Simulation summary

1. lapieite (CuNiSbS3): r2SCAN elastic constant (C44) 20.7 GPa, elastic constant (C55) 33.3 GPa, elastic constant (C66) 33.4 GPa
2. V5W3O20 (space group P-1, #2): r²SCAN+U elastic constant (C45) -0.1 GPa, elastic constant (C46) -0.6 GPa, elastic constant (C56) 0.0 GPa